Simulation summary

When BAs3N (P1) is calculated with r²SCAN, the density is 3.68 g/cm^3 and the crystal binding energy relative to isolated atoms is 4.43 eV per atom.

When Gd3Fe4AmO12 (Pm) is calculated with r²SCAN+U, the electron effective mass m* along a direction tilted 4° from the reciprocal axis a* is 7.5 m₀, the effective electron mass at 4° to the c direction is 16 m₀ and the me*[010] is 49 m₀.

When IrPd2Al8 (C2/m) is calculated with r²SCAN, the calculated band-gap energy (incl. SOC) is 0.00 eV.

We ran r²SCAN on Al2CO (P-4m2) (at 600 K) and found that its frequency at which the normalised accumulated lattice thermal conductivity for 100 nm crystallites reaches 50% is 225 cm⁻¹ and its frequency at which the normalised accumulated lattice thermal conductivity for 100 nm crystallites reaches 90% is 380 cm⁻¹.

When Sc4Ru3Ga (R-3m) is calculated with r²SCAN, the spectral width of the hyperbolic regime is 0.00 eV and the mean imaginary dielectric constant ε₂ due to interband transitions at wavelengths of 800 to 2500 nm is 45.

When Yb2MnS4 (Fd-3m) is calculated with r²SCAN, the occupied S 3p band center relative to the Fermi level is -2.11 eV.

We ran r²SCAN+rVV10 shifted to the HSE06 gap on KCuP2Se5 (P21/c) and found that its calculated optical absorption onset relative to Eg is 0.05 eV, its optical absorption edge at 10 μm⁻¹ (direct transitions only) is 3.01 eV, its direct absorption coefficient at 589 nm is 0.00 per μm and its maximum theoretical PV efficiency for a 0.5-micrometer-thick absorber (direct absorption only) is 14.5 %.

We ran r²SCAN+rVV10 on CsKBeBr4 (P2_1/m) and found that its electron effective mass along a direction 16° from [101] is 0.34 m₀, its electron effective mass along a direction 7° from [10−1] is 0.35 m₀ and its me*[010] is 0.36 m₀.

We ran PBEsol+DMFT on TaCo (P4/mmm) (cell parameters taken from TaPd) and found that its largest long-lived d-shell local moment in the paramagnetic state is 0.480 μB, its maximum equal-time d-shell moment is 1.574 μB and its mass enhancement m*/m is 1.639.

We ran r²SCAN with HSE06 band edges on potassium incorporated on the barium sublattice (KBa) in Ba2CaTeO6 (Fm-3m) (remark: further charges may be stable) and found that its ZPL position for electron capture by a center of charge 0 is 4.40 eV, its relaxation energy for electron capture in charge state 0 is 1.30 eV, its mean phonon energy of the q → q − 1 electron-capture transition with q = 0 is 54 meV, its lower bound to the Huang-Rhys S factor for electron capture at a centre in charge state 0 is 24.0, its classical barrier for nonradiative electron capture in the 0 charge state is 1.84 eV and its peak emission energy Eem for electron capture at charge 0 (if radiative) is 3.10 eV.

We ran r²SCAN+rVV10 on AlSiTe (R-3m) and found that its calculated Eg is 1.14 eV.

When SrLaIr2Ge4 (Amm2) is calculated with r²SCAN, the elastic stiffness C11 is 151 GPa, the elastic stiffness C12 is 65.1 GPa, the elastic stiffness C13 is 92.8 GPa, the elastic stiffness C22 is 149 GPa, the elastic stiffness C23 is 66.4 GPa and the elastic stiffness C33 is 186 GPa.

When Yb4Ge3O9F6 (Cmcm) is calculated with r²SCAN, the absolute local spin moment on Yb including SOC is 0.88 μB and the total ms (with SOC) is 3.67 μB per formula unit.

When Sc5Au2Si2 (Cmce) is calculated with r²SCAN, the atomic volume is 19.8 Å^3/atom.

When the (101) surface of YScSn (P4/nmm) (7.7 Å film) is calculated with BEEF-vdW, the WF is 2.80 eV.

When C4H12N6NiS2 (P21/c) is calculated with r²SCAN+rVV10, the Ni-site Vzz is -16.8 ×10²¹ V/m², the EFG asymmetry (Ni) is 0.39, the Ni quadrupolar coupling constant CQ (absolute value) is 65.9 MHz, the frequency of the uppermost Ni NQR line is 33.8 MHz, the S-site Vzz is 19.2 ×10²¹ V/m² and the EFG asymmetry (S) is 0.34.